Calculated properties

According to DFT-r2SCAN, YCoNiP2 (space group I-4m2) has an Y 4d projected DOS at the Fermi level (states/eV per Y atom) of 0.19, a Co 3d projected DOS at the Fermi level (states/eV per Co atom) of 0.79, a Ni 3d projected DOS at the Fermi level (states/eV per Ni atom) of 0.48 and a P 3p projected DOS at the Fermi level (states/eV per P atom) of 0.12.